Calculated properties

Within r²SCAN, Ba2SrIn2O6 (I4/mmm) is found to have a total magnetic moment of 0.00 μB per formula unit.

Within r²SCAN, orthorhombic LaAlB₄ (Pbam) is found to have a total magnetic moment of 0.00 μB/formula unit.

Within r2SCAN+rVV10, monoclinic Pb₂SnF₆ (P2₁/m) is found to have a total magnetic moment of 0.00 μB/formula unit.

monoclinic Cu₂Ta₂O₇ (C2) was studied in PBE, where its total magnetic moment per formula unit equals 0.00 μB.

Within r2SCAN+rVV10, orthorhombic CsZnTiOF₅ (Imma) is found to have a magnetic moment per formula unit of 0.00 μB.

Within r²SCAN, tetragonal Ti₅Co (P4/mmm) is found to have a net moment per formula unit of 0.39 μB.

α′-NaV₂O₅ was studied in HSE06 (remark: other calculations of this phase find no net moment), where its total magnetic moment equals 1.00 μB/formula unit.

Sc2RhH3 (Immm) was studied in PBEsol, where its net magnetic moment equals 0.00 μB/formula unit.